First-principles data

- Fe5O8Zn (R3m): r2SCAN+U crystal density 5.21 g/cm3
- Ba5O(O2)3(OH)2 (P1): r²SCAN crystal density 5.41 g/cm3, signed distance to the hull of all other phases (positive above) 22 meV per atom, energy of cohesion 4.63 eV per atom
- Ba3InNO3 (Pmn21): r2SCAN+rVV10 crystal density 6.16 g/cm3, energy of cohesion 4.84 eV per atom
- hexagonal lithium cadmium borate: GGA-PBE crystal density 4.39 g/cm3, signed distance to the hull of all other phases (positive above) -32 meV per atom, energy of cohesion 4.96 eV per atom; vs measured: density = 4.5 g/cm³ (hexagonal, single crystal)